Calculated properties

Compound; Space group; Functional; Result
RhSbS; P213; r2SCAN+rVV10; "unit-cell volume 221.2 Å³; number of atoms in the cell 12"
zircon terbium vanadate; -; PBE+D3; unit-cell volume (Z = 4) 324.5 Å³